Simulation summary

| crystal | symmetry | method | remark | result |
|---|---|---|---|---|
| palladium uranium oxide PdUO4 | I4/mmm | r²SCAN+rVV10 | - | cell volume V 157.6 Å³; number of atoms in the cell 12; volume per atom 13.13 Å³ |
| TiNb2Se4S2 | R3m | r²SCAN+rVV10 | - | volume of the unit cell (hexagonal axes) 580.8 Å³; number of formula units Z 3 |
| lead zirconium tin oxide Pb3ZrSn2O9 | Pmm2 | PET-OMAD-S (machine-learned potential) | - | volume of the conventional unit cell 209.2 Å³; number of atoms in the cell 15; volume per atom 13.95 Å³ |
| Be2AlN2Cl | P-6m2 | SevenNet-l3i5+D3(BJ) (machine-learned potential) | - | volume of the unit cell (Z = 1) 53.97 Å³ |
| niobium tantalum titanium silicide Nb2TaTiSi2 | Immm | PBEsol | - | conventional cell volume 190.1 Å³; number of formula units Z 2; volume per atom 15.84 Å³ |
| gadolinium manganese iron silicide Gd2MnFeSi2 | P-4m2 | PBEsol | - | unit-cell volume (6 atoms) 105.9 Å³; volume per atom 17.65 Å³ |
| zirconium platinum sulfide ZrPtS4 | C2/m | HSE06+D3 | - | volume of the unit cell 1033 Å³; number of atoms in the cell 48 |
| lithium hexafluorohafnate (Li2HfF6) | P-31m | r2SCAN | - | cell volume V (Z = 1) 97.74 Å³; volume per atom 10.86 Å³ |
| intermetallic MnCd | Pm-3m | PBE | not the ground state | unit cell volume (Z = 1) 35.44 Å³ |
| NaCu(SO4)F | C2/c | r²SCAN+U | - | volume of the conventional unit cell 370.9 Å³; number of formula units Z 4 |
| zinc blende aluminium phosphide | - | PBEsol | - | volume of the unit cell 163.4 Å³; number of formula units Z 4; volume per atom 20.43 Å³ |
| Sr2PdCu | R3m | CHGNet 0.3.0 (machine-learned potential) | - | cell volume V (hexagonal axes, 12 atoms) 382.8 Å³; volume per atom 31.90 Å³ |
| Pd2GeSi | P4mm | MS2 | - | unit cell volume 58.60 Å³; number of formula units Z 1; volume per atom 14.65 Å³ |
| lanthanum copper oxide LaCu2O4 | I41/a | r²SCAN+U | - | unit cell volume (28 atoms) 338.0 Å³; volume per atom 12.07 Å³ |
| Ga3Al3As2N4 | Cm | PBEsol | - | unit cell volume 333.6 Å³; number of formula units Z 2 |
| silicon ditelluride (SiTe2) | I4/mcm | r2SCAN | - | cell volume V (Z = 4) 321.3 Å³ |